{"formula": "NiTcO2", "sg": "C2/m", "xc": "r2SCAN+U", "states at the Fermi level [per eV per atom]": 0.21}
{"formula": "gamma-Cu₉Al₄", "xc": "DFT-r2SCAN", "states at the Fermi level [per eV per atom]": 0.22}
{"formula": "Pd₈SnAs₂", "sg": "P-1, No. 2", "xc": "DFT-r2SCAN", "states at the Fermi level [per eV per atom]": 0.34}
{"formula": "ScPd₂Si", "sg": "Cmcm, No. 63", "xc": "DFT-r2SCAN", "states at the Fermi level [per eV per atom]": 0.39}